First-principles data

Cs1 Cu5 Se3 (space group Pmma) / r2SCAN / B/G ratio: 2.67 / longitudinal speed of sound: 2.88 km/s / shear wave velocity: 1.44 km/s / average speed of sound: 1.62 km/s / T_Debye: 176 K / κ_min: 0.43 W/m-K
Gd2 Ni2 O5 (space group P4/mmm) / r²SCAN+U / B/G ratio: 2.59 / longitudinal speed of sound: 5.26 km/s / shear wave velocity: 2.66 km/s / average speed of sound: 2.98 km/s / T_Debye: 392 K / κ_min: 1.2 W/m-K
La2Zn5Ge (space group Cmcm) / r2SCAN (remark: metallic, and in good metals electrons carry most of the heat) / B/G ratio: 1.68 / longitudinal speed of sound: 4.42 km/s / shear wave velocity: 2.55 km/s / average speed of sound: 2.83 km/s / T_Debye: 308 K / κ_min: 0.71 W/m-K
α-LiSiON / r2SCAN / B/G ratio: 1.24 / longitudinal speed of sound: 9.16 km/s / shear wave velocity: 5.71 km/s / average speed of sound: 6.29 km/s / T_Debye: 876 K / κ_min: 2.5 W/m-K
Al4 Ca1 Pd2 Y1 (space group Amm2) / r2SCAN (remark: metallic, and in good metals electrons carry most of the heat) / B/G ratio: 1.81 / longitudinal speed of sound: 5.30 km/s / shear wave velocity: 2.99 km/s / average speed of sound: 3.32 km/s / T_Debye: 368 K / κ_min: 0.87 W/m-K
Y2CoC4 (space group Ibam) / r2SCAN (remark: metallic, and in good metals electrons carry most of the heat) / B/G ratio: 2.17 / longitudinal speed of sound: 6.70 km/s / shear wave velocity: 3.58 km/s / average speed of sound: 4.00 km/s / T_Debye: 508 K / κ_min: 1.4 W/m-K
La2ScMgO (space group P4/mmm) / r2SCAN (remark: metallic, and in good metals electrons carry most of the heat) / B/G ratio: 1.64 / longitudinal speed of sound: 4.56 km/s / shear wave velocity: 2.64 km/s / average speed of sound: 2.93 km/s / T_Debye: 301 K / κ_min: 0.65 W/m-K
C5H4MgN2O5 (space group P2_1) / r²SCAN+rVV10 / B/G ratio: 2.36 / longitudinal speed of sound: 5.54 km/s / shear wave velocity: 2.88 km/s / average speed of sound: 3.22 km/s / T_Debye: 449 K / κ_min: 1.4 W/m-K
Ga3 Mg2 Rh2 (space group C2/m) / r2SCAN (remark: metallic, and in good metals electrons carry most of the heat) / B/G ratio: 2.23 / longitudinal speed of sound: 4.79 km/s / shear wave velocity: 2.54 km/s / average speed of sound: 2.83 km/s / T_Debye: 331 K / κ_min: 0.84 W/m-K
Au1 Cd1 Sr1 (space group Pnma) / r2SCAN (remark: metallic, and in good metals electrons carry most of the heat) / B/G ratio: 2.70 / longitudinal speed of sound: 3.01 km/s / shear wave velocity: 1.50 km/s / average speed of sound: 1.68 km/s / T_Debye: 169 K / κ_min: 0.38 W/m-K
Co2 Se4 V1 (space group Cm) / r2SCAN (remark: metallic, and in good metals electrons carry most of the heat) / B/G ratio: 2.07 / longitudinal speed of sound: 4.52 km/s / shear wave velocity: 2.45 km/s / average speed of sound: 2.73 km/s / T_Debye: 315 K / κ_min: 0.79 W/m-K
Al3 Ni1 Sc3 Sn2 (space group P-62m) / r2SCAN (remark: metallic, and in good metals electrons carry most of the heat) / B/G ratio: 1.66 / longitudinal speed of sound: 5.67 km/s / shear wave velocity: 3.27 km/s / average speed of sound: 3.63 km/s / T_Debye: 405 K / κ_min: 0.95 W/m-K